Computed values

YH2Br (P-3m1, #164) (300 K) was studied in r²SCAN+rVV10, where its median vg of heat-carrying phonons along the direction of lowest κ equals 2.3 km s⁻¹ and its median heat-carrier lifetime in the least thermally conductive direction equals 83 ps. Cs2SrC2O6 (R-3m, #166) was studied in rev-vdW-DF2, where its ΔEf equals -2.11 eV atom⁻¹. Within rVV10, CoFCl (P21/m) is found to have a ΔEf of -1.28 eV atom⁻¹. Ba2InSbAs (P21/m) was studied in r²SCAN+rVV10, where its imaginary part of the interband dielectric function at 0.5 eV equals 4.2, its imaginary part of the interband dielectric function at 0.75 eV equals 6.7, its imaginary part of the interband dielectric function at 1 eV equals 4.5, its imaginary part of the interband dielectric function at 1.25 eV equals 5.3, its imaginary part of the interband dielectric function at 1.5 eV equals 6.6 and its imaginary part of the interband dielectric function at 2 eV equals 11. Within hybrid DFT (HSE06), Li on Cd's site in Cd2SnGeP4 (I-4) (site 2c at 0 0.5 0.25) is found to have a (-1/0) defect level above the top of the valence band of 0.03 eV and a (-1/0) defect level below the bottom of the conduction band of 1.37 eV. Within r²SCAN+rVV10, titanium(10-11)/beryllium carbide (111) is found to have a shortest nearest-neighbor distance across the interface of 2.29 Å and an interfacial dipole energy of 0.705 eV. Within DFT (r2SCAN), In2Zn9Y3 (Immm, #71) is found to have a width of the energy range where the principal components of Re ε differ in sign of 0.00 eV and an average interband dielectric loss factor ε″ over the 800–2500 nm band of 45. Within PBE0, N on O's site next to Si on Ge's site in α-quartz GeO2 (P3121) (remark: the host may rearrange around N_O–Si_Ge(+2); the host may rearrange around N_O(+2)) is found to have an Eb (positive if bound) for (N_{O}-Si_{Ge})^+2 formed from N_{O}^+2 + Si_{Ge}^0 of -0.17 eV.